Q: What does HSE06 give for KCuHfS3 in Cmcm?
A: The magnetic moment is 0.00 μB per formula unit.

Task: estimate the r2SCAN result for AgFe2Ge in Pmn21, no. 31.
Answer: total spin moment per formula unit 5.5 μB

Q: What does r2SCAN give for V2BaNaF11 in I4/m, no. 87?
A: The magnetic moment is 0.00 μB/formula unit.

Q: What does PBEsol give for RuTiHf2O8 in C2/m, no. 12 (remark: another spin order may be lower)?
A: The net magnetic moment is 2.00 μB per formula unit.

Q: What does r2SCAN give for Y2Pt3Ge5 in Ibam?
A: The total spin moment is 0.00 μB/formula unit.

Task: estimate the r2SCAN+rVV10 result for Ni2KF5 in C2/m, no. 12.
Answer: total magnetic moment 0.00 μB per formula unit

Task: estimate the r2SCAN+rVV10 result for BaGaPbH in P3m1.
Answer: net moment 0.00 μB/formula unit

Q: What does r2SCAN give for ReRbN2 in Fd-3m, no. 227?
A: The magnetic moment is 0.00 μB per formula unit.

Q: What does PBEsol give for Co4VTi3 in P4/mmm, no. 123?
A: The magnetic moment is 4.20 μB/formula unit.

Task: estimate the r2SCAN result for Pt7ScCa2As3 in I-4m2, no. 119.
Answer: total spin moment 0.00 μB per formula unit

Q: What does PBE give for Sn3VS7Se in P3m1, no. 156 (remark: another spin order may be lower)?
A: The magnetic moment per formula unit is 1.04 μB.

Q: What does r2SCAN give for PdSbAs in P213, no. 198?
A: The total spin moment per formula unit is 0.00 μB.